Crystal	Symmetry	Method	Result
AuPd7P2	I4/mmm	r2SCAN meta-GGA	unscreened Drude plasma energy 4.50 eV; lowest principal unscreened plasma frequency 4.34 eV; localised surface plasmon Q factor (−ε_1/ε_2) for 633 nm light 0.29; solar absorptance α_s (opaque) 39 %; visible transmittance T_vis at a film thickness of 10 nm 32 %; width of the hyperbolic region 0.00 eV
La5CoGa2	Pbam	r2SCAN meta-GGA	unscreened Drude plasma energy 1.97 eV; lowest principal unscreened plasma frequency 1.68 eV; lowest volume plasmon energy E_p 11.14 eV; localised surface plasmon Q factor (−ε_1/ε_2) for 633 nm light 0.06; solar absorptance α_s (opaque) 40 %; visible transmittance T_vis at a film thickness of 10 nm 22 %